Calculated properties

rVV10 run on monoclinic VTi2Se6 (No. 12) finished: mean spacing of the layers = 6.309 Å